Calculations on Mg2Ti3O8 (space group P-1) (gap: G0W0, wavelength: 589, thickness: 500) with G₀W₀@r²SCAN yield a one-shot GW gap E_g to which the spectrum is adjusted of 5.50 eV.